Computed values

Compound, Space group, Theory, Result
C7H10N2O6, "C2/c, No. 15", r2SCAN+rVV10, N 2p orbital occupancy per atom 3.7; VBM-referenced center of mass of the occupied N 2p partial DOS -4.88 eV
AuSn2S, "R-3m, No. 166", DFT (r2SCAN), Au 5d orbital occupancy per atom 9.6; Au 5d-band center vs. E_F (occupied states) -5.10 eV; Sn 5s orbital occupancy per atom 1.8; Sn 5s-band center vs. E_F (occupied states) -6.76 eV; Sn 5p orbital occupancy per atom 2.1; Sn 5p-band center vs. E_F (occupied states) -4.05 eV
Ba3CeRe2N8, "P-3m1, No. 164", DFT (r2SCAN), Ba 5p orbital occupancy per atom 5.9; VBM-referenced center of mass of the occupied Ba 5p partial DOS -11.78 eV; Ce 5d orbital occupancy per atom 1.7; VBM-referenced center of mass of the occupied Ce 5d partial DOS -2.92 eV; Ce 4f orbital occupancy per atom 1.0; VBM-referenced center of mass of the occupied Ce 4f partial DOS -1.33 eV
Fe3RhIr, "Cmcm, No. 63", DFT (r2SCAN), Fe 3d orbital occupancy per atom 6.5; Fe 3d-band center vs. E_F (occupied states) -3.48 eV; Rh 4d orbital occupancy per atom 8.4; Rh 4d-band center vs. E_F (occupied states) -3.25 eV; Ir 5d orbital occupancy per atom 8.1; Ir 5d-band center vs. E_F (occupied states) -3.33 eV
C7H6N2O8, "C2, No. 5", r2SCAN+rVV10, N 2p orbital occupancy per atom 1.8; VBM-referenced center of mass of the occupied N 2p partial DOS -7.66 eV
ordered Zr0.5Ti0.5O2, "P21212, No. 18", DFT (r2SCAN), Zr 4d orbital occupancy per atom 1.7; VBM-referenced center of mass of the occupied Zr 4d partial DOS -3.11 eV; Ti 3d orbital occupancy per atom 1.9; VBM-referenced center of mass of the occupied Ti 3d partial DOS -3.01 eV; O 2p orbital occupancy per atom 4.9; VBM-referenced center of mass of the occupied O 2p partial DOS -2.13 eV
Co8Cu, "I4/mmm, No. 139", DFT (r2SCAN), Co 3d orbital occupancy per atom 7.8; Co 3d-band center vs. E_F (occupied states) -2.89 eV; Cu 3d orbital occupancy per atom 9.7; Cu 3d-band center vs. E_F (occupied states) -3.44 eV
HfTiTe3, P21/m, r2SCAN+rVV10, Hf 5d orbital occupancy per atom 3.1; Ti 3d orbital occupancy per atom 2.9; Ti 3d-band center vs. E_F (occupied states) -2.01 eV; Te 5s orbital occupancy per atom 1.8; Te 5s-band center vs. E_F (occupied states) -11.86 eV; Te 5p orbital occupancy per atom 4.4
Y2ScPd5Al2, "P4/mbm, No. 127", DFT (r2SCAN), Al 3p orbital occupancy per atom 2.2; Al 3p-band center vs. E_F (occupied states) -3.40 eV
CaPd2Pt3, P6/mmm, DFT (r2SCAN), Pd 4d orbital occupancy per atom 9.4; Pd 4d-band center vs. E_F (occupied states) -2.78 eV; Pt 5d orbital occupancy per atom 9.0; Pt 5d-band center vs. E_F (occupied states) -3.18 eV
Sr2In5Ga3, P-4m2, DFT (r2SCAN), Ga 4p orbital occupancy per atom 2.3; Ga 4p-band center vs. E_F (occupied states) -3.19 eV
Ca2Sc2Sn2O, "I4/mmm, No. 139", DFT (r2SCAN), Sc 3d orbital occupancy per atom 1.7; Sc 3d-band center vs. E_F (occupied states) -2.72 eV; Sn 5s orbital occupancy per atom 1.6; Sn 5s-band center vs. E_F (occupied states) -7.43 eV; Sn 5p orbital occupancy per atom 3.9; Sn 5p-band center vs. E_F (occupied states) -1.86 eV
CaIrZnIn, "C2/m, No. 12", DFT (r2SCAN), In 5p orbital occupancy per atom 2.4; In 5p-band center vs. E_F (occupied states) -3.04 eV
ordered BaGa0.25Al0.75, "Pmm2, No. 25", DFT (r2SCAN), Ba 5p orbital occupancy per atom 6.0; Ba 5p-band center vs. E_F (occupied states) -14.15 eV; Ga 4s orbital occupancy per atom 1.4; Ga 4s-band center vs. E_F (occupied states) -5.96 eV; Ga 4p orbital occupancy per atom 3.0; Ga 4p-band center vs. E_F (occupied states) -1.49 eV
BaRu2Ge2B, "P4/mmm, No. 123", DFT (r2SCAN), Ba 5p orbital occupancy per atom 5.9; Ba 5p-band center vs. E_F (occupied states) -13.80 eV; Ru 4d orbital occupancy per atom 7.4; Ru 4d-band center vs. E_F (occupied states) -3.12 eV; Ge 4s orbital occupancy per atom 1.5; Ge 4s-band center vs. E_F (occupied states) -8.83 eV
Mg2Rh3Al5, C2/c, DFT (r2SCAN), Rh 4d orbital occupancy per atom 8.6; Rh 4d-band center vs. E_F (occupied states) -3.08 eV; Al 3p orbital occupancy per atom 2.3; Al 3p-band center vs. E_F (occupied states) -3.94 eV
C12H22Br2, "C2/c, No. 15", r2SCAN+rVV10, C 2p orbital occupancy per atom 3.2; H 1s orbital occupancy per atom 0.7; VBM-referenced center of mass of the occupied H 1s partial DOS -4.86 eV; Br 4p orbital occupancy per atom 5.2; VBM-referenced center of mass of the occupied Br 4p partial DOS -1.77 eV
Ca3InBi2N, Immm, r2SCAN+rVV10, In 5s orbital occupancy per atom 1.1; In 5s-band center vs. E_F (occupied states) -5.85 eV; In 5p orbital occupancy per atom 1.6; In 5p-band center vs. E_F (occupied states) -3.47 eV; Bi 6s orbital occupancy per atom 1.8; Bi 6s-band center vs. E_F (occupied states) -10.37 eV
V2Pd4Au3, "C2/m, No. 12", DFT (r2SCAN), V 3d orbital occupancy per atom 3.8; V 3d-band center vs. E_F (occupied states) -1.55 eV; Pd 4d orbital occupancy per atom 9.3; Pd 4d-band center vs. E_F (occupied states) -2.83 eV; Au 5d orbital occupancy per atom 9.7; Au 5d-band center vs. E_F (occupied states) -4.65 eV
BaAg2ZnIn, "Imm2, No. 44", DFT (r2SCAN), In 5s orbital occupancy per atom 1.6; In 5s-band center vs. E_F (occupied states) -5.28 eV; In 5p orbital occupancy per atom 2.9; In 5p-band center vs. E_F (occupied states) -2.15 eV
CuCrF5, "C2/c, No. 15", r2SCAN+U, Cu 3d orbital occupancy per atom 9.1; VBM-referenced center of mass of the occupied Cu 3d partial DOS -3.61 eV; Cr 3d orbital occupancy per atom 3.8; VBM-referenced center of mass of the occupied Cr 3d partial DOS -2.15 eV; F 2p orbital occupancy per atom 5.7; VBM-referenced center of mass of the occupied F 2p partial DOS -3.75 eV
PrGa2Al2, I4/mmm, DFT (r2SCAN), Al 3p orbital occupancy per atom 2.0; Al 3p-band center vs. E_F (occupied states) -4.24 eV
LaPd2Al10, Fmmm, DFT (r2SCAN), La 5d orbital occupancy per atom 2.5; La 5d-band center vs. E_F (occupied states) -2.75 eV; La 4f orbital occupancy per atom 0.2; La 4f-band center vs. E_F (occupied states) -1.34 eV; Pd 4d orbital occupancy per atom 9.3; Pd 4d-band center vs. E_F (occupied states) -4.37 eV
CsMo3S3, "P63/m, No. 176", DFT (r2SCAN), Cs 5p orbital occupancy per atom 6.0; Cs 5p-band center vs. E_F (occupied states) -9.78 eV; Mo 4d orbital occupancy per atom 5.1; Mo 4d-band center vs. E_F (occupied states) -3.39 eV; S 3p orbital occupancy per atom 4.7; S 3p-band center vs. E_F (occupied states) -4.45 eV